Calculated properties

Crystal & Symmetry & Case & Functional & Remark & Result \\
\hline
LiCeCl$_{5}$ & No. 15 & - & r2SCAN+rVV10 shifted to the HSE06 gap & - & RI at 589 nm (vibration direction 57° from a) 1.86; n (E ∥ b, λ = 589 nm) 1.96; principal index of refraction at λ = 589 nm with vibration direction 29° from c 1.98 \\
amorphous Se$_{63}$Sb$_{23}$Ge$_{9}$In$_{5}$ & - & - & r2SCAN+rVV10 & a learned potential made the glass; this method failed its lab check; its conductivities tend to be low & Allen-Feldman thermal conductivity at room temperature 0.158 W/(m·K); coefficient of thermal diffusivity at room temperature 0.120 mm²/s \\
VS$_{5}$ & No. 15 & - & r2SCAN+rVV10 & - & calculated density 2.95 g/cm3; decomposition energy (negative if stable) 86 meV per atom; crystal binding energy relative to isolated atoms 3.85 eV per atom; DOS at the Fermi level 0.01 per eV per atom \\
BaSnS$_{2}$ & No. 6 & T = 300 K & r2SCAN+rVV10 & - & 50% thermal conductivity accumulation frequency 49 cm⁻¹; 90% thermal conductivity accumulation frequency 112 cm⁻¹ \\
Sc3Ru3Ge2B & P-62m & - & r2SCAN & - & magnitude of the Ru quadrupole coupling constant 54.4 MHz; highest nuclear quadrupole resonance frequency of ruthenium 15.0 MHz; germanium electric field gradient (V$_{zz}$) 9.57 ×10²¹ V/m²; EFG asymmetry (Ge) 0.00; magnitude of the Ge quadrupole coupling constant 45.3 MHz; highest nuclear quadrupole resonance frequency of germanium 7.56 MHz \\
Tl$_{2}$SiS$_{3}$ & No. 12 & - & r2SCAN+rVV10 & - & m$_{e}$* (DOS) 1.5 m0; effective density of states for electrons at room temperature 4.5e+19 per cm³; energy offset of the second conduction band from the first 0.46 eV; hole mass 0.73 m0; valence-band density-of-states effective mass 1.5 m0; N$_{v}$ at room temperature 4.7e+19 per cm³ \\
Ga3Al2P3S3 & Pmm2 & P vacancy, site 1c at 0.5 0 0.74, in the growth that favours it most & r2SCAN with HSE06 band edges & further charges may be stable & E$_{form}$ at the VBM (q = +3) 1.18 eV; E$_{form}$ at the VBM (q = +2) 1.42 eV; E$_{form}$ at the VBM (q = +1) 1.51 eV; E$_{form}$ at the VBM (q = 0) 2.63 eV; E$_{form}$ at the VBM (q = -1) 3.77 eV; E$_{form}$ at the VBM (q = -2) 6.17 eV \\
La$_{2}$Pt$_{3}$P & No. 69 & - & r2SCAN & - & electronic density of states at the Fermi level N(E$_{F}$) 0.39 per eV per atom \\
Fe$_{5}$Ge$_{2}$B & No. 140 & - & r2SCAN & - & shear modulus 66 GPa; E-modulus 170 GPa \\
Mg$_{5}$IrAu$_{2}$ & No. 55 & - & r2SCAN & - & absorption cross section per unit volume of a small sphere in water from 400 to 700 nm 15 μm²/μm³; absorption cross section per unit volume of a small sphere in water from 700 to 1350 nm 3.3 μm²/μm³ \\
ZrIrGa & No. 189 & - & r2SCAN & - & CIELAB lightness L* 77; a* -4; yellowness (b*) -2; CIE 1976 a,b chroma 4 \\
YRhIn & No. 189 & (10$\bar{1}$0) slab, 12.8 Å thick film & PET-OMat-S (machine-learned potential) & - & surface energy per unit area 1.1 J/m² \\
Y3Si5 on Si(111) & - & - & r2SCAN with HSE06 band edges & - & φ$_{Bn}$ 0.193 eV; φ$_{Bp}$ 0.926 eV \\
Pb$_{2}$BiSbO$_{8}$ & No. 65 & - & r2SCAN shifted to the HSE06 gap & - & calculated energy difference ΔE (absorption onset minus band gap) 0.50 eV; direct absorption onset at α = 10 μm⁻¹ 1.46 eV; limiting efficiency of a 0.5-micrometre-thick solar cell based on the direct absorption spectrum 18.3 % \\
Cs$_{3}$SbS$_{4}$ (cesium tetrathioantimonate) & No. 62 & - & r2SCAN+rVV10 & - & convex hull distance ΔE$_{hull}$ 0.0 meV per atom; crystal binding energy relative to isolated atoms 3.31 eV per atom; calculated density 3.77 g/cm3; formation enthalpy with spin-orbit coupling -1.133 eV per atom \\
wolframite-type ScNbO4 & P2/c & (010) surface, 11.3 Å film & r2SCAN+D3(BJ)-ATM & doubtful: the cells may differ in a second way, such as a distortion that only some of them made, so their differences needn't come from the stated change & surface energy per unit area 1.1 J/m² \\
rhombohedral bismuth(III) selenide & - & uniaxial strain ε = -1.5% along [1$\bar{1}$00] & GFN1-xTB (tight binding) & - & strain-induced change in total energy 0.923 meV per atom; uniaxial stress (tension positive) -0.763 GPa \\
SrCo2(PO4)2 & P-1 & (1-11) surface, ending in O over Co & r2SCAN+U & - & surface energy per unit area 0.7 J/m² \\
ordered In$_{0.125}$Ga$_{0.625}$Al$_{0.25}$As & No. 160 & - & r2SCAN & - & minimum optical phonon frequency ω$_{min}$ at the Γ point (imaginary modes negative) 30.22 cm⁻¹ \\
Pnma Ni2Si(001) on P213 RuSi(100) & - & - & r2SCAN+rVV10 & this method failed a lab check: work of separation & work of separation 3.68 J/m² \\
amorphous Se$_{60}$Ge$_{22}$As$_{11}$Si$_{7}$ & - & - & r2SCAN with HSE06's shift & a learned potential made the glass & refractive index at 1550 nm 2.583 \\
BiO(NO$_{3}$) (bismuthyl nitrate) & No. 54 & - & r2SCAN and r2SCAN+rVV10 & - & static dielectric constant ε$_{0}$ 30 \\
rock salt gallium(II) telluride & No. 225 & uniaxial strain ∥ [111]: -3%, transverse dimensions constant & HSE06 & - & minimum optical phonon frequency ω$_{min}$ at the Γ point (imaginary modes negative) 84.68 cm⁻¹ \\
LiFeP$_{2}$O$_{7}$ (lithium iron(III) pyrophosphate) & No. 11 & - & r2SCAN+U & - & bulk modulus B 155 GPa \\
Ba2Fe(BO3)2 & P-1 & - & HSE06 & - & high-frequency dielectric constant ε$_{∞}$ 3.34; n 1.83; double refraction 0.110; R (below E$_{g}$) 0.086; electronic polarizability 14.8 Å³ per formula unit \\
La$_{3}$Mg$_{2}$Zn & No. 123 & - & r2SCAN & - & shear modulus 20.1 GPa; E-modulus 51.2 GPa; Poisson ratio (ν) 0.28; calculated density 4.94 g/cm3; bulk modulus −V(∂P/∂V) 38.2 GPa; Ranganathan–Ostoja-Starzewski anisotropy index 3.0 \\
Nb$_{2}$MoNi & No. 123 & - & SCAN+rVV10 & - & D(E) averaged from about 0.2 eV below to about 0.2 eV above E$_{F}$ 0.898 states/eV per atom \\
ZrWN$_{2}$ & No. 187 & Bi incorporated on the Zr sublattice, on 1 of 8 sublattice sites & r2SCAN & - & lattice parameter a 3.688 Å; lattice parameter c 4.458 Å; average distance from the dopant site to its 5 nearest neighbors 2.255 Å; change in cell volume per atom 2.526 % \\
MgTa$_{4}$Ir$_{5}$ & No. 123 & - & r2SCAN & - & electronic density of states at the Fermi level N(E$_{F}$) 0.75 per eV per atom \\
AgZnInSe$_{3}$ & No. 8 & temperature: 900, bands: hse06, doping: 19 & r2SCAN's bands fitted to HSE06's (with spin-orbit coupling) & - & HSE06+SOC band gap of the bands used (negative for band overlap) 0.90 eV \\
ScTi$_{2}$Pd$_{2}$In$_{3}$ & No. 38 & - & r2SCAN & - & shear modulus 48.2 GPa; E-modulus 126 GPa; Poisson ratio (ν) 0.31; calculated density 7.71 g/cm3; bulk modulus −V(∂P/∂V) 107 GPa; Ranganathan–Ostoja-Starzewski anisotropy index 0.12 \\
Fr2NbBr5Cl & I4mm & - & r2SCAN+rVV10 & - & nearest-neighbour Nb–Cl distance 2.38 Å; nearest-neighbour Nb–Br distance 2.56 Å; nearest-neighbour Fr–Br distance 3.78 Å \\